First-principles data

Crystal & Space group & Method & Result \\
\hline
Li2H6S3O & Cm & HSE06+D3 & unit cell volume (24 atoms) 333.1 Å³ \\
CuTi3O & #63 & DFT (r2SCAN) & unit cell volume (Z = 4) 259.4 Å³ \\
Ir3CoSb4S4 & #146 & DFT-PBEsol & unit cell volume (hexagonal axes, 36 atoms) 636.1 Å³ \\
TaS & #194 & PET-OMat-S (machine-learned potential) & unit cell volume 61.47 Å³; number of formula units Z 2 \\
TiRu2Ge & #123 & r²SCAN+rVV10 & unit cell volume 55.40 Å³; number of formula units Z 1; volume per atom 13.85 Å³ \\
Sc2Cr2CSi2 & C2/m & DFT (r2SCAN) & unit cell volume 199.0 Å³; number of formula units Z 2 \\
Ni4Fe & #71 & DFT (r2SCAN) & unit cell volume (Z = 2) 107.7 Å³ \\
ScMgSi2 & #123 & HISS & unit cell volume 67.24 Å³; number of formula units Z 1 \\
cubic perovskite ZrSrO3 & - & DFT (r2SCAN) & unit cell volume 71.34 Å³; number of atoms in the cell 5; volume per atom 14.27 Å³ \\
MoTiCN & P2/m & DFT-PBEsol & unit cell volume (8 atoms) 77.97 Å³ \\
cubic Laves phase Al2La & #227 & DFT (r2SCAN) & unit cell volume 537.9 Å³; number of atoms in the cell 24 \\
BiMgSr2Sb & #36 & r²SCAN+rVV10 & unit cell volume (20 atoms) 685.8 Å³; volume per atom 34.29 Å³ \\